DFT results

Formula & Symmetry & Functional & Remark & Result \\
\hline
SrPt$_2$Bi$_2$ & No. 129 & r²SCAN+rVV10 & - & formation energy -0.59 eV per atom \\
HfO$_2$ on top of GaP & - & r²SCAN with hybrid band edges & a learned potential made the glass; this method failed its lab check & electron barrier 1.672 eV; hole barrier 2.322 eV \\